crystal, space group, method, remark, result
GaAuZr, P-6m2, DFT (PBE), -, net moment per formula unit 0.00 μB
CuHo2S, Cmcm, DFT (r2SCAN), 4f moments left out, total spin moment per formula unit 0.00 μB
PuIn2KBr6, R3, r2SCAN+rVV10, -, total magnetic moment 5.0 μB/formula unit
PdCu2Ti, P4/mmm, MS1, another spin order may be lower, total magnetic moment 1.54 μB/formula unit
Cr2OF5, C2, DFT (r2SCAN), -, total magnetic moment 5.00 μB per formula unit
PbScIn9HfB12O36, P3, DFT (r2SCAN), -, magnetic moment per formula unit 0.00 μB
VNb3Ta2Cu7O18, C2/m, DFT (r2SCAN), the magnetic order is undecided, total spin moment per formula unit 1.00 μB
Y2Ni2Al3, C2/m, DFT (r2SCAN), -, magnetic moment 0.68 μB/formula unit